Ba₂CrVSO₅ [I4mm] | DFT (r2SCAN) (remark: not the ground state) | total magnetic moment: 3.0 μB per formula unit
2-MnP4 [P-1] | r2SCAN+D3 | total magnetic moment: 0.00 μB per formula unit
In₅Zr₈N₁₁ [R3̄m] | DFT (r2SCAN) | total magnetic moment: 0.00 μB per formula unit
Na₂MnF₆ [Fm3̄m] | hybrid DFT (HSE06) (remark: another spin order may be lower) | total magnetic moment: 3.00 μB per formula unit
LiBaAs [P6̄m2] | HSEsol | total magnetic moment: 0.00 μB per formula unit
InPSe₂S₂ [C2] | HSE06+D3 | total magnetic moment: 0.00 μB per formula unit
L12 Pd₃Pb | DFT-PBE | total magnetic moment: 0.00 μB per formula unit
ScInN₂ [P3̄m1] | r2SCAN+rVV10 | total magnetic moment: 0.00 μB per formula unit
MnCoNiSe3 [P21/m] | hybrid DFT (HSE06) (remark: doubtful; other calculations of this phase find no net moment) | total magnetic moment: 5.08 μB per formula unit
Ba₂CoTeO₆ [C2/m] | hybrid DFT (HSE06) | total magnetic moment: 0.00 μB per formula unit
K₂TiWO₆ [Fm3̄m] | r2SCAN+rVV10 | total magnetic moment: 0.00 μB per formula unit
TiVNi₄Be₂ [P4/mmm] | DFT (r2SCAN) | total magnetic moment: 0.00 μB per formula unit
Na₄SnO₃ [P1̄] | DFT (r2SCAN) | total magnetic moment: 0.00 μB per formula unit
Mg₂MnPd₃Te₃ [Imm2] | DFT (r2SCAN) (remark: the magnetic order is undecided) | total magnetic moment: 0.00 μB per formula unit
Cs₃KLiInSn₃ [Cc] | DFT (r2SCAN) | total magnetic moment: 0.00 μB per formula unit
Y₂VTe₅ [P1̄] | r2SCAN+rVV10 (remark: the magnetic order is undecided) | total magnetic moment: 1.59 μB per formula unit